Computed values

crystal	space group	theory	result
Pm-3m PrHg(110) on R-3m GeSb2Te4(0001)	-	r2SCAN+rVV10	shortest distance across 2.75 Å; interface dipole -1.06 eV
VNi12Zn3	P4/mmm	DFT (r2SCAN)	volume 11.0 Å³ per atom